Crystal, Symmetry, Functional, Remark, Spin moment of iridium [μ_B]
HoIr, "Pm-3m, no. 221", DFT-LDA, 4f moments left out, 0.00